Computed values

## ZrTaOs2 (Fm-3m)
r2SCAN+rVV10 results
magnetic moment: 0.00 μB/formula unit

## Cr3CP (Cmcm)
r²SCAN results
remark: other calculations of this phase find no net moment
magnetic moment: 3.52 μB per formula unit

## CuCrO4 (Cmcm)
r2SCANh results
M_tot per f.u.: 0.00 μB

## Ti5WO13 (C2)
HSE results
total spin moment per formula unit: 0.00 μB